DFT results

PdGaSb (#131) by r²SCAN => convex hull distance ΔE$_{hull}$ 144 meV per atom, atomization energy per atom 3.48 eV per atom, D(E$_F$) 0.37 per eV per atom, γ$_{bare}$ 2.58 mJ/(mol K²), density ρ 7.97 g/cc, formation energy per atom including spin-orbit coupling -0.309 eV per atom
Ba$_2$CoGa (#160) by PBEsol+DMFT => electronic specific heat coefficient C$_{el}$/T 11.332 mJ/(mol K²)
HfFe$_4$Pd (#216), under +4.5% shear between [110] and [001] by PBEsol+DMFT => electronic specific heat coefficient C$_{el}$/T 170.34 mJ/(mol K²)
NaTa$_3$O$_8$ (#72) by r²SCAN => constant-volume heat capacity at 50 K 36 J/(mol K), constant-volume heat capacity at 100 K 96 J/(mol K), constant-volume heat capacity at 200 K 179 J/(mol K), constant-volume heat capacity at 298 K 223 J/(mol K), constant-volume heat capacity at 600 K 275 J/(mol K), constant-volume heat capacity at 1000 K 289 J/(mol K)
Sc3Ni2CuZn3 (P-62m) by r²SCAN => convex hull distance ΔE$_{hull}$ 15 meV per atom, atomization energy per atom 3.72 eV per atom, D(E$_F$) 0.73 per eV per atom, γ$_{bare}$ 15.48 mJ/(mol K²), density ρ 6.09 g/cc
In2GaAl2P5 (I-4m2) by GGA-PBEsol => lowest zone-center optical phonon frequency (negative if imaginary) 59.74 cm⁻¹, average high-frequency dielectric constant 9.881, α$_V$/3 (300 K) 3.333 ×10⁻⁶ K⁻¹, average Grüneisen parameter at 300 K 0.479, C$_p$(300 K) 217.5 J/(mol K), entropy (298.15 K) 274.5 J/(mol K)
BaAg$_5$In$_7$ (#44) by r²SCAN => convex hull distance ΔE$_{hull}$ 26 meV per atom, atomization energy per atom 2.76 eV per atom, D(E$_F$) 0.30 per eV per atom, γ$_{bare}$ 9.4 mJ/(mol K²), density ρ 8.31 g/cc
CuCdGaS$_3$ (#8) by PET-OMAD-S (machine-learned potential) => lowest zone-center optical phonon frequency (negative if imaginary) 56.33 cm⁻¹, α$_V$/3 (300 K) 6.712 ×10⁻⁶ K⁻¹, average Grüneisen parameter at 300 K 0.786, C$_p$(300 K) 137.04 J/(mol K), entropy (298.15 K) 196.02 J/(mol K)